{"formula": "TiP2S6", "sg": "R3", "xc": "r²SCAN+D3(BJ)", "volume of the conventional unit cell (hexagonal axes, 27 atoms) [Å³]": 592.1}
{"formula": "Ni3CuAl2", "sg": "P3m1", "xc": "MACE-MPA-0 (machine-learned potential)", "cell volume V [Å³]": 73.03, "number of formula units Z": 1, "volume per atom [Å³]": 12.17}
{"formula": "TlScTe2", "sg": "R-3m", "xc": "DFT-PBE", "unit cell volume (hexagonal axes, 12 atoms) [Å³]": 385.7, "volume per atom [Å³]": 32.14}
{"formula": "La3Mg2SbO9", "sg": "P1", "xc": "DFT-r2SCAN", "unit cell volume [Å³]": 381.9, "number of atoms in the cell": 30}
{"formula": "CuMnNiGeO6", "sg": "R3", "xc": "DFT-r2SCAN", "remark": "not the ground state", "conventional cell volume (hexagonal axes, 30 atoms) [Å³]": 287.9, "volume per atom [Å³]": 9.596}
{"formula": "TiHfC2", "sg": "P4/mmm", "xc": "PET-OMat-S (machine-learned potential)", "cell volume [Å³]": 45.85, "number of formula units Z": 1}
{"formula": "In2AlAs2Sb", "sg": "Imm2", "xc": "revPBE", "unit cell volume [Å³]": 368.1, "number of atoms in the cell": 12, "volume per atom [Å³]": 30.68}
{"formula": "HgO (mercuric oxide)", "sg": "P6_3mc", "xc": "rev-vdW-DF2", "remark": "doubtful", "cell volume (4 atoms) [Å³]": 71.40}